According to r2SCAN+rVV10, CrZn3P4 in P21/c has a unit cell volume of 1034 Å³, a number of atoms in the cell of 64 and a volume per atom of 16.16 Å³.
According to SevenNet-0 (machine-learned potential), In3Al2BN6 in Cm has a unit cell volume (24 atoms) of 296.5 Å³.
According to vdW-DF-cx, HfMoGe in Pnma has a unit cell volume (Z = 4) of 201.5 Å³ and a volume per atom of 16.79 Å³.
According to r2SCAN+U, AcCrUO6 in P-31c, No. 163 has a unit cell volume of 271.4 Å³, a number of atoms in the cell of 18 and a volume per atom of 15.08 Å³.
At the PBEsol level, Zr4NO in I4_1md, No. 109 shows a unit cell volume of 375.2 Å³, a number of formula units Z of 4 and a volume per atom of 15.63 Å³.
According to PET-OMat-S (machine-learned potential), bct In has a unit cell volume (2 atoms) of 55.02 Å³ and a volume per atom of 27.51 Å³.
At the Stillinger-Weber (force field) level, ordered ZnS0.75Se0.25 in Pm, No. 6 shows a unit cell volume (8 atoms) of 165.9 Å³.
At the r2SCAN level, ThCoP in I4_1md, No. 109 shows a unit cell volume (12 atoms) of 216.2 Å³.
At the SOGGA11 level, TiRu in Pnma shows a unit cell volume of 122.8 Å³ and a number of formula units Z of 4.
According to HSEsol, BaSrI4 in P2_1/m, No. 11 has a unit cell volume of 535.8 Å³ and a number of formula units Z of 2.
At the PBEsol level, Ru3Co6Ni5 in P3m1, No. 156 shows a unit cell volume of 156.2 Å³ and a number of atoms in the cell of 14.
According to PBEsol, Ti4N in Pm-3m, No. 221 has a unit cell volume of 69.95 Å³ and a number of formula units Z of 1.
At the r2SCAN level, Hf3Nb5S4 in C2/m, No. 12 shows a unit cell volume of 878.9 Å³, a number of atoms in the cell of 48 and a volume per atom of 18.31 Å³.
At the r2SCAN level, MgMn3Ru3As4 in P-6m2, No. 187 shows a unit cell volume (11 atoms) of 168.7 Å³.
According to r2SCAN, TlCdHfF7 in Cmcm has a unit cell volume (Z = 4) of 639.6 Å³.
According to MACE-MPA-0 (machine-learned potential), Mg2CdZnSe4 in R3m has a unit cell volume (hexagonal axes, 24 atoms) of 508.0 Å³ and a volume per atom of 21.17 Å³.
At the PBE level, InGaPSb in Pmm2 shows a unit cell volume (4 atoms) of 113.7 Å³ and a volume per atom of 28.42 Å³.
At the PBEsol level, TaFeNi2 in P4/mmm, No. 123 shows a unit cell volume (4 atoms) of 47.38 Å³ and a volume per atom of 11.85 Å³.
At the r2SCAN+rVV10 level, hexagonal CuSe shows a unit cell volume of 235.1 Å³ and a number of atoms in the cell of 12.
According to PBEsol, Rh3Pd3Zn3InGa2 in Cmm2, No. 35 has a unit cell volume of 338.2 Å³ and a number of formula units Z of 2.
At the rev-vdW-DF2 level, PtTaF6 in C2/m, No. 12 shows a unit cell volume (16 atoms) of 243.3 Å³.
At the MS1 level, ZrPdSn in P6_3/mmc, No. 194 shows a unit cell volume of 114.0 Å³, a number of formula units Z of 2 and a volume per atom of 19.00 Å³.
At the r2SCAN+rVV10 level, C14H17F2NO4 in P-1 shows a unit cell volume (Z = 2) of 634.6 Å³ and a volume per atom of 8.350 Å³.
According to PBEsol, rutile NbO2 has a unit cell volume (Z = 2) of 69.51 Å³.